Calculated properties

- La7Sb [Fm-3m]: r2SCAN electron occupation of the 5d subshell per lanthanum atom 2.3, centre of gravity of the occupied La 5d states with respect to the Fermi energy -1.02 eV, electron occupation of the 4f subshell per lanthanum atom 0.1, centre of gravity of the occupied La 4f states with respect to the Fermi energy -0.69 eV, electron occupation of the 5s subshell per antimony atom 1.5, centre of gravity of the occupied Sb 5s states with respect to the Fermi energy -9.15 eV
- Ce6OsBr10 [P-1]: r²SCAN+U electron occupation of the 4p subshell per bromine atom 5.3, normalized first moment of the occupied Br 4p projected density of states about the VBM -4.87 eV
- ZrRh5In4 [P4/mmm]: r2SCAN electron occupation of the 4d subshell per zirconium atom 2.8, centre of gravity of the occupied Zr 4d states with respect to the Fermi energy -3.33 eV, electron occupation of the 4d subshell per rhodium atom 8.5, centre of gravity of the occupied Rh 4d states with respect to the Fermi energy -2.70 eV, electron occupation of the 5s subshell per indium atom 1.0, centre of gravity of the occupied In 5s states with respect to the Fermi energy -6.97 eV
- CsTlNpF6 [P312]: r²SCAN+U electron occupation of the 6d subshell per neptunium atom 1.2, normalized first moment of the occupied Np 6d projected density of states about the VBM -4.39 eV, electron occupation of the 5f subshell per neptunium atom 3.6, normalized first moment of the occupied Np 5f projected density of states about the VBM -0.81 eV, electron occupation of the 2p subshell per fluorine atom 5.5, normalized first moment of the occupied F 2p projected density of states about the VBM -3.62 eV
- Rb2SrPuO6 [Fm-3m]: r2SCAN electron occupation of the 4p subshell per rubidium atom 5.9, normalized first moment of the occupied Rb 4p projected density of states about the VBM -8.93 eV, electron occupation of the 6d subshell per plutonium atom 1.7, normalized first moment of the occupied Pu 6d projected density of states about the VBM -2.91 eV, electron occupation of the 5f subshell per plutonium atom 4.7, normalized first moment of the occupied Pu 5f projected density of states about the VBM -2.13 eV
- Sc4Ni2InSi4 [C2/m]: r2SCAN electron occupation of the 5p subshell per indium atom 2.4, centre of gravity of the occupied In 5p states with respect to the Fermi energy -3.46 eV, electron occupation of the 3p subshell per silicon atom 3.2, centre of gravity of the occupied Si 3p states with respect to the Fermi energy -3.27 eV
- PtIn2 [C2/m]: r2SCAN electron occupation of the 5d subshell per platinum atom 9.0, centre of gravity of the occupied Pt 5d states with respect to the Fermi energy -3.51 eV, electron occupation of the 5s subshell per indium atom 1.1, centre of gravity of the occupied In 5s states with respect to the Fermi energy -5.61 eV, electron occupation of the 5p subshell per indium atom 1.9, centre of gravity of the occupied In 5p states with respect to the Fermi energy -3.79 eV
- Rb2K2HgAs2 [R-3m]: r²SCAN+rVV10 electron occupation of the 4s subshell per arsenic atom 1.8, normalized first moment of the occupied As 4s projected density of states about the VBM -9.33 eV, electron occupation of the 4p subshell per arsenic atom 4.6, normalized first moment of the occupied As 4p projected density of states about the VBM -0.81 eV
- YPt2In2 [P4/nmm]: r2SCAN electron occupation of the 5p subshell per indium atom 2.2, centre of gravity of the occupied In 5p states with respect to the Fermi energy -3.41 eV
- Cs3Sc2CrTe6 [C2/m]: r²SCAN+rVV10 electron occupation of the 5p subshell per cesium atom 6.0, normalized first moment of the occupied Cs 5p projected density of states about the VBM -9.41 eV, electron occupation of the 3d subshell per scandium atom 1.6, electron occupation of the 3d subshell per chromium atom 4.8, normalized first moment of the occupied Cr 3d projected density of states about the VBM -2.10 eV, electron occupation of the 5s subshell per tellurium atom 1.8
- CaLaCrMoO6 [Pc]: r²SCAN+U electron occupation of the 5d subshell per lanthanum atom 1.2, normalized first moment of the occupied La 5d projected density of states about the VBM -4.36 eV, electron occupation of the 4f subshell per lanthanum atom 0.2, normalized first moment of the occupied La 4f projected density of states about the VBM -3.23 eV, electron occupation of the 3d subshell per chromium atom 4.1, normalized first moment of the occupied Cr 3d projected density of states about the VBM -2.96 eV
- AgHg2InS4 [Cm]: r²SCAN+rVV10 electron occupation of the 5p subshell per indium atom 1.5, electron occupation of the 3p subshell per sulfur atom 4.9, centre of gravity of the occupied S 3p states with respect to the Fermi energy -3.21 eV
- C11H11BrO2 [P-1]: r²SCAN+rVV10 electron occupation of the 4p subshell per bromine atom 5.1, normalized first moment of the occupied Br 4p projected density of states about the VBM -1.83 eV
- LaRhSi2 [P2_1/m]: r2SCAN electron occupation of the 5d subshell per lanthanum atom 2.3, centre of gravity of the occupied La 5d states with respect to the Fermi energy -2.79 eV, electron occupation of the 4f subshell per lanthanum atom 0.2, centre of gravity of the occupied La 4f states with respect to the Fermi energy -1.98 eV, electron occupation of the 4d subshell per rhodium atom 8.4, centre of gravity of the occupied Rh 4d states with respect to the Fermi energy -3.52 eV
- VCuSi [Pnma]: r2SCAN electron occupation of the 3d subshell per vanadium atom 4.1, centre of gravity of the occupied V 3d states with respect to the Fermi energy -1.93 eV, electron occupation of the 3d subshell per copper atom 9.7, centre of gravity of the occupied Cu 3d states with respect to the Fermi energy -4.33 eV, electron occupation of the 3p subshell per silicon atom 3.3, centre of gravity of the occupied Si 3p states with respect to the Fermi energy -4.19 eV
- NbZn3Ga3 [R-3m]: r2SCAN electron occupation of the 4d subshell per niobium atom 5.0, centre of gravity of the occupied Nb 4d states with respect to the Fermi energy -2.58 eV, electron occupation of the 3d subshell per zinc atom 10, centre of gravity of the occupied Zn 3d states with respect to the Fermi energy -7.80 eV, electron occupation of the 4s subshell per gallium atom 1.1, centre of gravity of the occupied Ga 4s states with respect to the Fermi energy -7.12 eV
- NaBiF6 (sodium hexafluorobismuthate) [R-3]: r2SCAN electron occupation of the 6s subshell per bismuth atom 0.9, normalized first moment of the occupied Bi 6s projected density of states about the VBM -7.24 eV, electron occupation of the 6p subshell per bismuth atom 0.8, normalized first moment of the occupied Bi 6p projected density of states about the VBM -2.81 eV, electron occupation of the 2p subshell per fluorine atom 5.6, normalized first moment of the occupied F 2p projected density of states about the VBM -0.86 eV
- BiICl2 [C2/m]: r²SCAN+rVV10 electron occupation of the 6s subshell per bismuth atom 2.0, normalized first moment of the occupied Bi 6s projected density of states about the VBM -9.43 eV, electron occupation of the 6p subshell per bismuth atom 2.0, electron occupation of the 5p subshell per iodine atom 5.2, normalized first moment of the occupied I 5p projected density of states about the VBM -1.00 eV, electron occupation of the 3p subshell per chlorine atom 5.4
- C2H5KN3O3PS2 [P-1]: r²SCAN+rVV10 electron occupation of the 2p subshell per oxygen atom 4.8, normalized first moment of the occupied O 2p projected density of states about the VBM -3.97 eV, electron occupation of the 2p subshell per nitrogen atom 3.9, normalized first moment of the occupied N 2p projected density of states about the VBM -5.80 eV, electron occupation of the 1s subshell per hydrogen atom 0.4, normalized first moment of the occupied H 1s projected density of states about the VBM -7.86 eV
- Hf4PdGa [P4/mcc]: r2SCAN electron occupation of the 5d subshell per hafnium atom 3.0, centre of gravity of the occupied Hf 5d states with respect to the Fermi energy -1.53 eV, electron occupation of the 4d subshell per palladium atom 9.1, centre of gravity of the occupied Pd 4d states with respect to the Fermi energy -4.19 eV, electron occupation of the 4s subshell per gallium atom 1.0, centre of gravity of the occupied Ga 4s states with respect to the Fermi energy -6.76 eV
- IrInGe [P4/nmm]: r2SCAN electron occupation of the 5d subshell per iridium atom 8.1, centre of gravity of the occupied Ir 5d states with respect to the Fermi energy -2.97 eV, electron occupation of the 5s subshell per indium atom 1.1, centre of gravity of the occupied In 5s states with respect to the Fermi energy -6.22 eV, electron occupation of the 5p subshell per indium atom 1.9, centre of gravity of the occupied In 5p states with respect to the Fermi energy -3.91 eV
- C5H11NO2 [Pnma]: r²SCAN+rVV10 electron occupation of the 2p subshell per carbon atom 2.8, normalized first moment of the occupied C 2p projected density of states about the VBM -5.08 eV, electron occupation of the 1s subshell per hydrogen atom 0.6, normalized first moment of the occupied H 1s projected density of states about the VBM -5.16 eV, electron occupation of the 2p subshell per oxygen atom 4.7, normalized first moment of the occupied O 2p projected density of states about the VBM -2.13 eV
- YCo2Ga2B [P4/mmm]: r2SCAN electron occupation of the 4d subshell per yttrium atom 2.2, centre of gravity of the occupied Y 4d states with respect to the Fermi energy -2.84 eV, electron occupation of the 3d subshell per cobalt atom 7.9, centre of gravity of the occupied Co 3d states with respect to the Fermi energy -2.16 eV, electron occupation of the 4s subshell per gallium atom 1.1, centre of gravity of the occupied Ga 4s states with respect to the Fermi energy -7.08 eV
- SrAg2In [P6_3/mmc]: r2SCAN electron occupation of the 4d subshell per silver atom 9.8, centre of gravity of the occupied Ag 4d states with respect to the Fermi energy -5.11 eV, electron occupation of the 5s subshell per indium atom 1.5, centre of gravity of the occupied In 5s states with respect to the Fermi energy -5.77 eV, electron occupation of the 5p subshell per indium atom 3.0, centre of gravity of the occupied In 5p states with respect to the Fermi energy -2.09 eV